Within PBEsol, Sr2Au2Bi (P4/mbm) is found to have a volume of the unit cell (Z = 2) of 276.0 Å³.
Within SCAN+rVV10, Ruddlesden-Popper Sr2TiO4 is found to have a volume of the unit cell of 189.4 Å³ and a number of formula units Z of 2.
Within HSE06, BaCa3Zn4Ge4 (C2/m) is found to have a volume of the unit cell of 565.6 Å³ and a number of formula units Z of 2.
CuInAlGa3O8 (R3m) was studied in PBEsol, where its volume of the unit cell (hexagonal axes) equals 446.3 Å³ and its number of atoms in the cell equals 42.
Within r²SCAN, SrS3 (P-421m) is found to have a volume of the unit cell of 180.6 Å³ and a number of formula units Z of 2.
Within PBE, zinc-blende GaSb (F-43m) is found to have a volume of the unit cell (Z = 4) of 240.0 Å³.
MnP-type NiSi (Pnma) was studied in optB88-vdW, where its volume of the unit cell (8 atoms) equals 98.72 Å³.
Sr4As2O (I4/mmm) was studied in r2SCAN+rVV10, where its volume of the unit cell equals 379.4 Å³ and its number of formula units Z equals 2.
Within r²SCAN, Co8Si (I4/mmm) is found to have a volume of the unit cell (Z = 2) of 195.5 Å³.
Within revPBE+D3, rocksalt SrSe (Fm-3m) is found to have a volume of the unit cell of 238.3 Å³ and a number of atoms in the cell of 8.
Within PBEsol, SnC7 (P-43m) is found to have a volume of the unit cell (8 atoms) of 63.70 Å³.
Within r²SCAN, YTh3P4 (Pm-3m) is found to have a volume of the unit cell (Z = 1) of 198.4 Å³.
Within r²SCAN, CdZn5S6 (R3) is found to have a volume of the unit cell (hexagonal axes, Z = 3) of 736.3 Å³ and a volume per atom of 20.45 Å³.
ScRu2As2 (Fmmm) was studied in PBEsol, where its volume of the unit cell (20 atoms) equals 329.6 Å³.
Pt2ScTe6 (P-3m1) was studied in rev-vdW-DF2, where its volume of the unit cell (Z = 1) equals 238.6 Å³ and its volume per atom equals 26.51 Å³.
Within PBE+U, Mn2Pb3O8 (C2) is found to have a volume of the unit cell (26 atoms) of 418.3 Å³ and a volume per atom of 16.09 Å³.